First-principles data

1. Na$_5$TlSn$_3$ (space group P2$_1$/c, no. 14): r2SCAN shifted to the HSE06 gap refractive index at 589 nm (at 7° from c) 3.52, refractive index at 589 nm (along b) 3.51, refractive index at 589 nm (nearly perpendicular to the bc plane) 4.23
2. ordered CdSn$_{0.5}$Si$_{0.5}$P$_2$(110) slab (space group I$\bar{4}$, no. 82), CdSiP$_2$ termination above P, from the bulk band edges: r2SCAN meta-GGA surface electron affinity 4.1 eV
3. Au$_4$ZrO$_4$ (space group I$\bar{4}$m2, no. 119): r2SCAN meta-GGA formation energy -1.0 eV per atom
4. NbWB2 (space group Pmc21): r2SCAN meta-GGA nearest neighbours (B–B) 1.87 Å, nearest neighbours (W–B) 2.34 Å, nearest neighbours (Nb–B) 2.36 Å
5. CaHfSi2O7 (space group C2): r2SCAN meta-GGA (remark: signs depend on the cell's orientation) Pockels coefficient (r41) 2.17 pm/V, Pockels coefficient (r43) -1.77 pm/V, Pockels coefficient (r32) -1.18 pm/V, Pockels coefficient (r52) 0.74 pm/V, Pockels coefficient (r63) 0.73 pm/V, Pockels coefficient (r22) 0.57 pm/V
6. AuIn$_8$ (space group I4/mmm, no. 139): r2SCAN meta-GGA volume 25 Å³ per atom
7. 2-MnP$_4$, nitrogen-for-phosphorus substitution, Wyck. 2i, x/a = 0.4, y/b = 0.3, z/c = 0.96: r2SCAN with HSE06 band edges zero phonon line (hole capture at charge -1) 1.21 eV, relaxation energy (hole capture at charge -1) 0.40 eV, mean phonon energy (hole capture at charge -1) 24 meV, lower bound on the Huang Rhys factor (hole capture at charge -1) 17.2, classical barrier to nonradiative capture (hole capture at charge -1) 0.40 eV, emission peak if radiative (hole capture at charge -1) 0.80 eV
8. Mg3In2Se6 (space group C2/m), (10-1) surface: r2SCAN meta-GGA surface energy 0.3 J/m²